First-principles data

At the r2SCAN level, K3RhF6 [C2/m] shows an average Bader charge of K of 0.90 e, an average Bader charge of Rh of 1.65 e and an average Bader charge of F of -0.73 e.
At the r2SCAN+rVV10 level, KCaAsCl6 [P312] shows an average Bader charge of K of 0.87 e, an average Bader charge of Ca of 1.59 e, an average Bader charge of As of 1.38 e and an average Bader charge of Cl of -0.64 e.
According to r2SCAN, HfNiAuAl [P-3m1] has an average Bader charge of Hf of 1.74 e, an average Bader charge of Ni of -1.47 e, an average Bader charge of Au of -1.92 e and an average Bader charge of Al of 1.65 e.
At the r2SCAN level, intermetallic TaNb14Rh [P4/mmm] shows an average Bader charge of Ta of -0.16 e, an average Bader charge of Nb of 0.12 e and an average Bader charge of Rh of -1.49 e.
According to r2SCAN, calcium protactinium nitride (Ca2PaN3) [Immm] has an average Bader charge of Ca of 1.45 e, an average Bader charge of Pa of 2.46 e and an average Bader charge of N of -1.79 e.
According to r2SCAN, CsTl(SO4)2 [R-3] has an average Bader charge of Cs of 0.93 e, an average Bader charge of Tl of 1.87 e, an average Bader charge of S of 4.06 e and an average Bader charge of O of -1.37 e.
At the r2SCAN level, intermetallic Ti2FeCu [Fm-3m] shows an average Bader charge of Ti of 1.24 e, an average Bader charge of Fe of -1.32 e and an average Bader charge of Cu of -1.16 e.
According to r2SCAN+rVV10, lithium thallium mercury bromide (LiTl2HgBr5) [Cmc2_1] has an average Bader charge of Li of 0.89 e, an average Bader charge of Tl of 0.69 e, an average Bader charge of Hg of 0.77 e and an average Bader charge of Br of -0.61 e.
According to r2SCAN+rVV10, Cs2PdBr2F4 [I4/mmm] has an average Bader charge of Cs of 0.90 e, an average Bader charge of Pd of 1.45 e, an average Bader charge of Br of -0.34 e and an average Bader charge of F of -0.64 e.
According to r2SCAN, CaMg30HfO32 [P4/mmm] has an average Bader charge of Ca of 1.46 e, an average Bader charge of Mg of 1.74 e, an average Bader charge of Hf of 1.79 e and an average Bader charge of O of -1.73 e.
At the r2SCAN+rVV10 level, lanthanum rhenium chloride (La7ReCl12) [R-3] shows an average Bader charge of La of 1.67 e, an average Bader charge of Re of -2.35 e and an average Bader charge of Cl of -0.78 e.
At the r2SCAN level, intermetallic TaCo2Cu [P4/mmm] shows an average Bader charge of Ta of 1.22 e, an average Bader charge of Co of -0.47 e and an average Bader charge of Cu of -0.29 e.